First-principles data

Na$_3$AgS$_2$ (sodium silver sulfide) (space group Ibam, No. 72), electron transport | r²SCAN with spin–orbit coupling | Seebeck coefficient (1e+18 cm⁻³ doping, 600 K) -472 μV K⁻¹ | Seebeck coefficient (1e+19 cm⁻³ doping, 600 K) -278 μV K⁻¹ | Seebeck coefficient (1e+20 cm⁻³ doping, 600 K) -110 μV K⁻¹
Co4(SeO3)3Cl2 (space group Pnma) | r²SCAN+U | energy above the hull (EAH) 0.0 meV atom⁻¹ | ρ 4.05 g cm⁻³
TiZnAg15P15N32 (space group I-4, No. 82) | r²SCANh | enthalpy of formation -0.24 eV atom⁻¹
La$_2$MnCuAs$_2$O$_2$ (space group P-4m2, No. 115), for T = 600 K | r2SCAN meta-GGA | v$_{median}$ of heat carriers along the axis of smallest κ 1.9 km/s | median phonon lifetime (heat-carrying modes, minimum-κ direction) 19 ps
ZrTi$_2$Pt$_3$Si$_3$ (zirconium titanium platinum silicide) (space group P3m1, No. 156), biaxial ε$_∥$ = -1%, (0001) plane | HSE06 hybrid DFT | ε$_⊥$ (normal to the (0001) plane) 0.782 %
CsH$_2$I (space group Pmmn, No. 59) | r2SCAN meta-GGA | frequency of the lowest Γ-point optical mode (negative values denote imaginary frequencies) -176.0 cm⁻¹ | average high-frequency dielectric constant 2.647 | n$_{avg}$ (long-wavelength limit, mean over directions) 1.627
BaCu3Zn9 (space group C2/m) | r2SCAN meta-GGA | shortest Cu–Cu distance 2.46 Å | Cu–Zn nearest-neighbor distance 2.46 Å | shortest Zn–Zn distance 2.58 Å | Ba–Zn nearest-neighbor distance 3.26 Å
CuCoTeO$_6$ (space group Pc, No. 7) | r²SCAN+U | bulk elastic modulus 200 GPa
BaSr$_3$F$_8$ (barium strontium fluoride) (space group Pm-3m, No. 221), Sr-site Li, optimal growth conditions for forming the defect | r²SCAN with HSE06 band edges | defect formation enthalpy with the Fermi energy at midgap -0.12 eV
Ti$_2$CN (space group R-3m, No. 166), Cu as a dilute alloying solute | r2SCAN meta-GGA | change in supercell volume due to one Cu atom 9.7 Å3 | change in heat of solution ΔH$_{sol}$ on going from the elemental reference to saturation 0.00 eV
NaSr$_2$WO$_6$ (sodium strontium tungsten oxide) (space group P2$_1$/c, No. 14) | HSE06 hybrid DFT | maximum absolute site-projected moment within O spheres 0.26 μB
intermetallic ScMgSn (space group I4/mmm, No. 139) | r2SCAN meta-GGA | shear modulus 40.0 GPa | modulus of elasticity in tension 99.6 GPa | Poisson's ratio (μ) 0.24 | ρ 4.54 g cm⁻³ | B 65.0 GPa | A$_U$ 0.66
Sc3AsOS (space group P21/m) | HSE06 hybrid DFT | calculated band gap E$_g$ 0.00 eV
KV$_4$O$_{10}$ (potassium vanadium oxide) (space group Cmcm, No. 63) | r²SCAN+U | magnetic moment 0.07 μB/atom
intermetallic CaHf$_2$Zn$_9$ (space group R-3m, No. 166) | r2SCAN meta-GGA | elastic stiffness C11 174 GPa | elastic stiffness C12 60.8 GPa | elastic stiffness C13 56.8 GPa | elastic stiffness C33 174 GPa | elastic stiffness C44 57.4 GPa | elastic stiffness C14 -3.2 GPa
Hf$_4$N (hafnium nitride) (space group Cmmm, No. 65), in the Ti$_4$N lattice | HSE06 hybrid DFT | frequency of the lowest Γ-point optical mode (negative values denote imaginary frequencies) -35.93 cm⁻¹
Li$_2$RbPS$_4$ (space group I-42m, No. 121) | HSE06+BSE | E$_B$ of the lowest-lying direct exciton 0.718 eV | n(589 nm) with excitonic effects 2.158
F-43m CdS(110) with an I-43d Bi$_4$Ge$_3$O$_{12}$(110) overlayer | r²SCAN+rVV10 with HSE06 band edges | valence-band offset (Bi$_4$Ge$_3$O$_{12}$ minus CdS) -0.82 eV
CdZn$_4$O$_5$ (cadmium zinc oxide) (space group I-4m2, No. 119), Zn-site Cu (site 1 of 2), sublattice concentration 1/20 | r²SCAN+rVV10 | substitutional energy 2.52 eV
Cd$_4$ZnS$_5$ (cadmium zinc sulfide) (space group R3m, No. 160) | optB88-vdW | conduction-band effective mass 0.12 m₀
kesterite Ag$_2$ZnSnTe$_4$, biaxial ε$_∥$ = +0.75%, (001) plane | r2SCAN meta-GGA | frequency of the lowest Γ-point optical mode (negative values denote imaginary frequencies) 29.22 cm⁻¹
RbNaNpBr$_6$ (rubidium sodium neptunium bromide) (space group P-31c, No. 163) | r²SCAN+rVV10 | enthalpy of formation -1.77 eV atom⁻¹
Sc$_2$TiO$_5$ (scandium titanium oxide) (space group Cmc2$_1$, No. 36), p-type carriers | HSE06 with spin–orbit coupling | highest power factor normalised by the relaxation time at 300 K 11 ×10¹⁰ W/(m K² s) | highest power factor normalised by the relaxation time at 600 K 26 ×10¹⁰ W/(m K² s) | highest power factor normalised by the relaxation time at 900 K 35 ×10¹⁰ W/(m K² s)
Y$_4$Bi$_2$AsSe (space group P2/m, No. 10) | r²SCAN+rVV10 | V/N 27.4 Å³ per atom
intermetallic MoCr$_2$Ga (space group P4$_2$/mmc, No. 131) | r2SCAN meta-GGA | electronic DOS at the Fermi energy 0.51 per eV per atom
Mg2SSe (space group I-42d) | AM05 | enthalpy of formation -1.30 eV atom⁻¹
P3$_2$21 SiO$_2$(10-10) with a Pm-3m TbZn(110) overlayer | r²SCAN+rVV10 with HSE06 band edges (remark: this method failed a lab check: a barrier's change between two metals on one substrate; 4f levels left out) | n-SBH 2.96 eV | p-SBH 4.91 eV
intermetallic Y$_6$AuZn$_2$ (space group Immm, No. 71) | r2SCAN meta-GGA | DOS at E$_F$ with SOC 0.85 per eV per atom
Ag$_2$GaBSeS$_3$ (space group P1, No. 1) | PET-OMAD-S (machine-learned potential) | enthalpy of formation -0.37 eV atom⁻¹
C10H9Cl3IO4S4 (space group P-1) | r²SCAN+rVV10 | V/N 13.5 Å³ per atom
α-Zn$_3$(BO$_3$)(PO$_4$), (010) surface plane, top layer a half layer of Zn, then BO$_2$, from the bulk band edges | r2SCAN meta-GGA | E$_{vac}$ − E$_{CBM}$ 2.75 eV
TiRh2Li (space group P4/mmm) | MS-PBEl | V/N 13.4 Å³ per atom